Computed values

Compound, Space group, Theory, Result
Ba1 In1 Pd2 Sb1, No. 129, r2SCAN, indium 5p occupation number per atom 2.1; In 5p-band center vs. EF (occupied states) -2.55 eV; antimony 5s occupation number per atom 1.7; Sb 5s-band center vs. EF (occupied states) -9.57 eV; antimony 5p occupation number per atom 3.8; Sb 5p-band center vs. EF (occupied states) -2.96 eV
YCuP2, P4/nmm, r2SCAN, yttrium 4d occupation number per atom 2.2; copper 3d occupation number per atom 9.7; Cu 3d-band center vs. EF (occupied states) -3.36 eV; phosphorus 3p occupation number per atom 3.8; P 3p-band center vs. EF (occupied states) -3.45 eV
La1 Se4 Si1 Tl1, No. 4, r2SCAN+rVV10, thallium 6s occupation number per atom 1.9; VBM-referenced center of mass of the occupied Tl 6s partial DOS -3.99 eV; thallium 6p occupation number per atom 0.9; lanthanum 5d occupation number per atom 1.7; lanthanum 4f occupation number per atom 0.2; VBM-referenced center of mass of the occupied La 4f partial DOS -1.01 eV
K3 O6 Os2 Rb1, No. 147, r2SCAN, oxygen 2p occupation number per atom 4.9; VBM-referenced center of mass of the occupied O 2p partial DOS -4.26 eV
PuAsOSe2, Pccm, r2SCAN, plutonium 6d occupation number per atom 1.4; Pu 6d-band center vs. EF (occupied states) -4.58 eV; plutonium 5f occupation number per atom 5.1; Pu 5f-band center vs. EF (occupied states) -1.48 eV; arsenic 4s occupation number per atom 1.8; As 4s-band center vs. EF (occupied states) -10.96 eV
Pd1 Sc1 Zn2, No. 225, r2SCAN, scandium 3d occupation number per atom 2.3; Sc 3d-band center vs. EF (occupied states) -1.85 eV; palladium 4d occupation number per atom 9.4; Pd 4d-band center vs. EF (occupied states) -3.22 eV; zinc 3d occupation number per atom 9.9; Zn 3d-band center vs. EF (occupied states) -7.35 eV
Ag1 Se3 Y4, No. 65, r2SCAN, silver 4d occupation number per atom 9.7; Ag 4d-band center vs. EF (occupied states) -5.58 eV; yttrium 4d occupation number per atom 2.2; Y 4d-band center vs. EF (occupied states) -2.91 eV; selenium 4p occupation number per atom 4.6; Se 4p-band center vs. EF (occupied states) -4.86 eV
Y12Cu6Ga, Im-3, r2SCAN, yttrium 4d occupation number per atom 2.1; Y 4d-band center vs. EF (occupied states) -1.51 eV; copper 3d occupation number per atom 9.7; Cu 3d-band center vs. EF (occupied states) -3.57 eV; gallium 4s occupation number per atom 1.3; Ga 4s-band center vs. EF (occupied states) -6.06 eV
C2H7Cl2MnNO2, No. 15, r2SCAN+U+rVV10, nitrogen 2p occupation number per atom 4.2; VBM-referenced center of mass of the occupied N 2p partial DOS -8.16 eV; hydrogen 1s occupation number per atom 0.5; VBM-referenced center of mass of the occupied H 1s partial DOS -6.81 eV; manganese 3d occupation number per atom 5.2; VBM-referenced center of mass of the occupied Mn 3d partial DOS -2.53 eV
Co1 Ga1 O3, No. 148, r2SCAN+U, oxygen 2p occupation number per atom 4.9; VBM-referenced center of mass of the occupied O 2p partial DOS -3.15 eV
Ba3SnO, Imma, r2SCAN+rVV10, barium 5p occupation number per atom 5.9; Ba 5p-band center vs. EF (occupied states) -14.14 eV; tin 5s occupation number per atom 1.7; Sn 5s-band center vs. EF (occupied states) -6.46 eV; tin 5p occupation number per atom 4.3; Sn 5p-band center vs. EF (occupied states) -1.12 eV
Al7 La3 Pd4, No. 12, r2SCAN, lanthanum 5d occupation number per atom 2.3; La 5d-band center vs. EF (occupied states) -2.49 eV; lanthanum 4f occupation number per atom 0.2; La 4f-band center vs. EF (occupied states) -1.93 eV; palladium 4d occupation number per atom 9.3; Pd 4d-band center vs. EF (occupied states) -3.69 eV